Computed values

MgIr2O6 (space group P42/mnm), (001) surface, ending in half a plane of MgO2 over IrO2; DFT-r2SCAN; surface energy γ 1.95 J m⁻²